Calculated properties

1. Ca<sub>2</sub>ScNbO<sub>6</sub> (C2/m): DFT (r2SCAN) unit cell volume 246.4 Å³, number of formula units Z 2
2. MnCo<sub>4</sub>Al<sub>3</sub> (Im-3m): DFT (r2SCAN) cell volume V 181.0 Å³, number of atoms in the cell 16
3. K<sub>4</sub>CdAsP (R3m): DFT (LDA) cell volume V (hexagonal axes, 21 atoms) 713.3 Å³
4. Cd<sub>3</sub>Zn<sub>4</sub>SSe<sub>6</sub> (Cm): DFT (r2SCAN) unit cell volume 691.3 Å³, number of atoms in the cell 28
5. HfTa<sub>2</sub>C<sub>3</sub> (P-3m1): DFT (PBE) cell volume (6 atoms) 68.64 Å³
6. Cd<sub>2</sub>Ti<sub>2</sub>SnO<sub>8</sub> (C2/m): SevenNet-0 (machine-learned potential) unit-cell volume (Z = 2) 339.3 Å³
7. CrS<sub>2</sub> (R3m): DFT (LDA) volume of the unit cell (hexagonal axes, 9 atoms) 135.3 Å³
8. HgSbSe<sub>2</sub> (R-3m): DFT (PBEsol) unit cell volume (hexagonal axes) 305.2 Å³, number of atoms in the cell 12
9. Pt<sub>7</sub>Cu (Fm-3m): GFN1-xTB (tight binding) unit-cell volume (32 atoms) 538.4 Å³
10. MnFeSi (P3m1): DFT (r2SCAN) unit-cell volume 63.96 Å³, number of formula units Z 2, volume per atom 10.66 Å³
11. WVSi<sub>4</sub> (P-1): PET-OMAD-S (machine-learned potential) cell volume 77.74 Å³, number of atoms in the cell 6
12. colquiriite-type LiSrAlF<sub>6</sub>: hybrid DFT (HSE06) volume of the unit cell (Z = 2) 231.3 Å³, volume per atom 12.85 Å³
13. SrLaIn<sub>6</sub> (P4/mmm): DFT (r2SCAN) cell volume (Z = 1) 220.1 Å³
14. LaCoIrGe2 (I-4m2): DFT (PBEsol) cell volume 175.1 Å³, number of atoms in the cell 10
15. Ag (Pmmm): r2SCAN+rVV10 unit cell volume (53 atoms) 915.8 Å³
16. Re7Ir (P-3m1): DFT (r2SCAN) unit-cell volume 233.4 Å³, number of formula units Z 2
17. TiPtRu<sub>2</sub> (P2<sub>1</sub>/m): DFT (r2SCAN) unit cell volume (8 atoms) 115.0 Å³
18. C49 ZrSi<sub>2</sub>: DFT (r2SCAN) unit-cell volume (12 atoms) 201.1 Å³
19. Cd3Zn (Pm-3m): SevenNet-l3i5 (machine-learned potential) volume of the conventional unit cell (4 atoms) 83.52 Å³, volume per atom 20.88 Å³
20. C<sub>2</sub>H<sub>6</sub>Se<sub>6</sub> (P2<sub>1</sub>/c): r2SCAN+D3(BJ) conventional cell volume 521.6 Å³, number of formula units Z 2
21. ordered CaS<sub>0.5</sub>Te<sub>0.5</sub> (R-3m): DFT (PBEsol) cell volume V (hexagonal axes, 12 atoms) 318.8 Å³
22. La<sub>2</sub>Os<sub>2</sub>Cl (P-6m2): DFT (r2SCAN) unit cell volume 132.8 Å³, number of atoms in the cell 5
23. HfTiSi<sub>2</sub> (P2<sub>1</sub>/m): SevenNet-0 (machine-learned potential) conventional cell volume 129.3 Å³, number of formula units Z 2, volume per atom 16.16 Å³
24. RbLiHgTe<sub>2</sub> (I-4m2): DFT (LDA) volume of the conventional unit cell 294.4 Å³, number of formula units Z 2